Calculated properties

- La$_2$Pd$_4$AgGa$_3$ [P$\bar{4}$m2]: DFT (r2SCAN) compression modulus 95 GPa
- HfMo4 [R-3m]: DFT (PBEsol) compression modulus 235 GPa